Simulation summary

With r²SCAN+rVV10, we obtain for NbW$_3$Co$_4$Ge$_4$ in Pm a cell volume (Z = 1) of 158.7 Å³ and a volume per atom of 13.22 Å³.
With r²SCAN+rVV10, we obtain for Cs3RhCl7 in P4/mbm a cell volume of 683.3 Å³, a number of atoms in the cell of 22 and a volume per atom of 31.06 Å³.
With DFT-LDA, we obtain for beta-molybdenum monoboride in Cmcm a cell volume (Z = 4) of 80.36 Å³ and a volume per atom of 10.04 Å³.
Calculations on Y$_2$RhIrGa$_4$ in Amm2 with r²SCAN yield a cell volume of 290.7 Å³ and a number of formula units Z of 2.
With PBE+U, we obtain for BiFe$_3$F$_{12}$ in Im-3m a cell volume (Z = 2) of 545.0 Å³.
Calculations on KIrS2 in R-3m with r²SCAN yield a cell volume (hexagonal axes, 12 atoms) of 240.4 Å³.
With r²SCAN, we obtain for LiRuNiGa in F-43m a cell volume (16 atoms) of 193.3 Å³ and a volume per atom of 12.08 Å³.
With optB86b-vdW, we obtain for IrPt$_2$ in Immm a cell volume (6 atoms) of 90.31 Å³.